DFT results

AlSm3C (Pm-3m, cubic)
functional: DFT-r2SCAN
permittivity at 633 nm (ε1): 8.7
permittivity at 633 nm (ε2): 20

Cu2RuSc (P4/mmm, tetragonal)
functional: DFT-r2SCAN
permittivity at 633 nm (ε1): 2.7
permittivity at 633 nm (ε2): 32

Pt2RhB (Cm, monoclinic)
functional: DFT-r2SCAN
permittivity at 633 nm (ε1): -9.6
permittivity at 633 nm (ε2): 20

NiSc3Si2 (Pnma, orthorhombic)
functional: DFT-r2SCAN
permittivity at 633 nm (ε1): -0.35
permittivity at 633 nm (ε2): 15

Ca6In5Sn (Cmmm)
functional: DFT-r2SCAN
permittivity at 633 nm (ε1): -11
permittivity at 633 nm (ε2): 11

Sc5Rh4Au (P4/mmm)
functional: DFT-r2SCAN
permittivity at 633 nm (ε1): -6.0
permittivity at 633 nm (ε2): 8.2

AgNi2Sc6 (Immm, orthorhombic)
functional: DFT-r2SCAN
permittivity at 633 nm (ε1): -1.8
permittivity at 633 nm (ε2): 16

Ir4ScLa2As3 (P-4m2, tetragonal)
functional: DFT-r2SCAN
permittivity at 633 nm (ε1): 10
permittivity at 633 nm (ε2): 16